compound & space group & method & remark & result \\
\hline
Y$_2$CoNi$_4$Si$_3$ & P-4m2, tetragonal & DFT (PBEsol) & - & cell volume V (10 atoms) 143.7 Å³ \\
Ti5Ir & P4/mmm & PET-OMAD-S (machine-learned potential) & - & cell volume V (6 atoms) 94.93 Å³ \\
Ba$_3$La & P-6m2, hexagonal & vdW-DF3-opt1 & - & cell volume V 194.7 Å³; number of atoms in the cell 4 \\
Cu2AlB2 & Cmmm & DFT (r2SCAN) & - & cell volume V 105.0 Å³; number of formula units Z 2; volume per atom 10.50 Å³ \\
Mg$_3$ZnO$_4$ & Cmmm, orthorhombic & MACE-MPA-0 (machine-learned potential) & - & cell volume V (16 atoms) 156.1 Å³ \\
In$_3$AlP$_3$Sb & Cm, monoclinic & DFT (PBEsol) & - & cell volume V (16 atoms) 416.1 Å³ \\
FrCsAu6Se4 & C2/m, #12 & hybrid DFT (HSE06) & - & cell volume V (24 atoms) 838.3 Å³; volume per atom 34.93 Å³ \\
N$_3$S$_3$F$_3$ & R-3, rhombohedral & r2SCAN+D4 & - & cell volume V (hexagonal axes, 54 atoms) 821.9 Å³; volume per atom 15.22 Å³ \\
Zn$_3$ScGaO$_6$ & R3m, rhombohedral & DFT (r2SCAN) & - & cell volume V (hexagonal axes, 33 atoms) 378.8 Å³ \\
hcp Ru & P6$_3$/mmc, hexagonal & LAK & - & cell volume V (2 atoms) 28.11 Å³ \\
AgPbSeF & P4/nmm, tetragonal & optB88-vdW & - & cell volume V (Z = 2) 165.2 Å³; volume per atom 20.65 Å³ \\
FePb$_2$ & P4$_2$/mnm, tetragonal & MACE-MPA-0 (machine-learned potential) & not the ground state & cell volume V (Z = 2) 152.5 Å³ \\
Ge & R-3m, rhombohedral & vdW-DF & - & cell volume V (hexagonal axes, 3 atoms) 67.29 Å³ \\
Tl$_3$AsSe$_3$ & R3m, rhombohedral & DFT (r2SCAN) & - & cell volume V (hexagonal axes, 21 atoms) 632.9 Å³ \\
La$_3$SbO$_7$ & Cmcm, orthorhombic & DFT (r2SCAN) & - & cell volume V 661.3 Å³; number of formula units Z 4; volume per atom 15.03 Å³ \\
TlHg$_2$GaSe$_4$ & P-42$_1$c, tetragonal & DFT (r2SCAN) & - & cell volume V (Z = 2) 457.9 Å³ \\
Ru$_4$Cu & I4/m, tetragonal & DFT (r2SCAN) & - & cell volume V 132.9 Å³; number of atoms in the cell 10 \\
TeS$_2$ & C2, monoclinic & HSE06+D3(BJ) & - & cell volume V 151.8 Å³; number of atoms in the cell 6 \\
ScNb2CN2 & P-3m1 & DFT (r2SCAN) & - & cell volume V 66.60 Å³; number of formula units Z 1; volume per atom 11.10 Å³ \\
Ti5NbAl2C4 & P3m1 & DFT (r2SCAN) & - & cell volume V (Z = 1) 153.4 Å³ \\
Zr4Pt2CN & P-3m1 & PET-OMat-S (machine-learned potential) & - & cell volume V 129.3 Å³; number of atoms in the cell 8; volume per atom 16.17 Å³ \\
Ga$_2$ScAlP$_4$ & I2$_1$2$_1$2$_1$, orthorhombic & DFT (PBEsol) & - & cell volume V (32 atoms) 688.1 Å³; volume per atom 21.50 Å³ \\
Ta3GeSn2 & P3m1 & SCAN & - & cell volume V (6 atoms) 133.6 Å³; volume per atom 22.27 Å³ \\
CoMnMoO$_6$ & P-42$_1$m, tetragonal & r2SCAN+rVV10 & - & cell volume V 180.5 Å³; number of formula units Z 2 \\
Mn$_2$Ge & P6$_3$/mmc, hexagonal & DFT (r2SCAN) & - & cell volume V 82.51 Å³; number of atoms in the cell 6; volume per atom 13.75 Å³ \\
rock-salt InN & Fm-3m & revTPSS & - & cell volume V 102.3 Å³; number of atoms in the cell 8; volume per atom 12.78 Å³ \\
NaTaN2 & R-3m & DFT (r2SCAN) & - & cell volume V (hexagonal axes) 142.7 Å³; number of atoms in the cell 12; volume per atom 11.89 Å³ \\
Na$_3$Cu$_2$FeO$_6$ & C2/m, monoclinic & r2SCAN+U & - & cell volume V 259.2 Å³; number of atoms in the cell 24 \\
Ni$_2$CuSi & Fm-3m, cubic & DFT (r2SCAN) & - & cell volume V 171.7 Å³; number of formula units Z 4 \\
MgIrPdZn & Pmmm, orthorhombic & DFT (r2SCAN) & - & cell volume V (4 atoms) 56.96 Å³ \\
Rb2NbCl6 & Fm-3m & DFT (r2SCAN) & - & cell volume V (36 atoms) 1013 Å³; volume per atom 28.13 Å³ \\
In$_4$Al$_2$NSb$_2$As$_3$ & Pm, monoclinic & hybrid DFT (HSE06) & - & cell volume V (Z = 1) 312.2 Å³ \\